First-principles data

When rhombohedral La2Rh3Au (R-3m) is calculated with DFT (r2SCAN), the electron occupation of the 5d subshell per gold atom is 9.5 and the occupied Au 5d band center relative to the Fermi level is -5.41 eV.
We ran MACE-MPA-0 (machine-learned potential) on tetragonal ordered Mg0.2Zn0.8 (I4/m) and found that its formation energy is 0.0 eV atom⁻¹.
When hexagonal ZrS2 (P63mc) (uniaxial strain ε = +1.2% along [0001]) is calculated with DD-r2SCANH (remark: doubtful: the step to a band edge, which was taken from another method's bands, may not hold here), the computed band gap is 2.0 eV. Measurements on unstrained ZrS2 (phase not stated) find a band gap of 1.68 eV (single crystal, 298 K, indirect, E perpendicular to c, optical transmission).
We ran DFT (r2SCAN) on Fe-57 Moessbauer spectrometry of tetragonal Hf2FePtBi2 (I-42d) and found that its Fe Mössbauer shift δ (w.r.t. alpha-Fe) is 0.26 mm/s, its quadrupole splitting ΔE_Q of Fe is 0.07 mm/s, its V_zz at the Fe nucleus is 0.40 ×10²¹ V/m² and its asymmetry parameter of the electric field gradient at Fe is 0.00.
We ran r2SCAN+rVV10 on monoclinic CoPtS4 (P2/m) and found that its 44 component of the elastic stiffness tensor in Voigt notation is 76.0 GPa, its 55 component of the elastic stiffness tensor in Voigt notation is 24.1 GPa, its 66 component of the elastic stiffness tensor in Voigt notation is 26.7 GPa, its 15 component of the elastic stiffness tensor in Voigt notation is 0.2 GPa, its 25 component of the elastic stiffness tensor in Voigt notation is -10.6 GPa and its 35 component of the elastic stiffness tensor in Voigt notation is 10.5 GPa.
We ran r2SCAN+rVV10 on defect chalcopyrite CdIn2Te4 and found that its 11 component of the elastic stiffness tensor in Voigt notation is 39.6 GPa, its 12 component of the elastic stiffness tensor in Voigt notation is 21.4 GPa, its 13 component of the elastic stiffness tensor in Voigt notation is 23.5 GPa, its 33 component of the elastic stiffness tensor in Voigt notation is 41.5 GPa, its 44 component of the elastic stiffness tensor in Voigt notation is 21.4 GPa and its 66 component of the elastic stiffness tensor in Voigt notation is 20.7 GPa.
When hole transport in beta-LaS2 is calculated with r2SCAN + spin-orbit coupling (remark: The undoped crystal's own electrons and holes change the coefficient by 10 μV/K or more up to 10¹⁸ per cm³ at 900 K, and the second set's often at heavier doping and lower temperature too. Those values hang on the gap, and on giving electrons and holes the same relaxation time. r2SCAN usually makes a gap too narrow. HSE06 gives these bands a gap of 1.30 eV), the thermopower S with 1e+18 carriers/cm³ at 600 K is 662 μV K⁻¹, the thermopower S with 1e+19 carriers/cm³ at 600 K is 464 μV K⁻¹, the thermopower S with 1e+20 carriers/cm³ at 600 K is 267 μV K⁻¹ and the thermopower S with 1e+21 carriers/cm³ at 600 K is 81 μV K⁻¹.
When monoclinic Sr2GaSnAs (P21/m) is calculated with r2SCAN+rVV10, the DOS at the Fermi level is 0.032 per eV per atom.